{"compound": "Nb2CrMn", "space_group": "Fm-3m", "method": "HISS", "lowest optical phonon at the zone centre (negative if imaginary) [cm⁻¹]": 244.1}
{"compound": "Ca1 In2 O4", "space_group": "Fd-3m, No. 227", "system": "missing O atom", "method": "r2SCAN with HSE06 band edges", "remark": "further charges may be stable", "zero phonon line (hole capture at charge +1) [eV]": 2.10, "relaxation energy (hole capture at charge +1) [eV]": 0.76, "mean phonon energy (hole capture at charge +1) [meV]": 46, "lower bound on the Huang Rhys factor (hole capture at charge +1)": 16.3, "classical barrier to nonradiative capture (hole capture at charge +1) [eV]": 0.60, "emission peak if radiative (hole capture at charge +1) [eV]": 1.35}
{"compound": "As2 Ge1 Ra1", "space_group": "P21/c, No. 14", "method": "HSE06+D3", "formation energy [eV/atom]": -0.65}
{"compound": "N2 Pb2 Sc3", "space_group": "P-3m1, No. 164", "system": "(0001) slab", "method": "DFT-r2SCAN", "surface energy [J/m2]": 0.31}
{"compound": "Fe2P-type Pd2Ge", "system": "ε_biax = +3% in the (0001) plane", "method": "HISS", "density of states within about 0.2 eV of the Fermi level [states/eV per atom]": 0.179, "energy relative to the unstrained cell [meV/atom]": 9.122, "mean in-plane stress, positive in tension [GPa]": 2.807}
{"compound": "Cu1 Hf1 Zn1 Zr1", "space_group": "P4mm, No. 99", "method": "DFT-r2SCAN", "mean Bader charge (Hf) [e]": 1.23, "mean Bader charge (Zr) [e]": 1.16, "mean Bader charge (Cu) [e]": -1.26, "mean Bader charge (Zn) [e]": -1.12}
{"compound": "Be1 Na1 Sb1", "space_group": "P63/mmc, No. 194", "method": "r2SCAN shifted to the HSE06 gap", "refractive index at long wavelengths": 2.92, "electronic permittivity": 8.50, "refractive index at 589 nm": 4.39, "birefringence at long wavelengths": 0.387, "birefringence at 589 nm": 0.107, "onset of direct absorption at 1 per μm [eV]": 2.13}
{"compound": "Au1 Cu2 Ni1", "space_group": "P4/mmm, No. 123", "method": "DFT-r2SCAN", "states at the Fermi level per eV per atom of its element (Ni 3d)": 0.67, "states at the Fermi level per eV per atom of its element (Cu 3d)": 0.13, "states at the Fermi level per eV per atom of its element (Au 5d)": 0.051}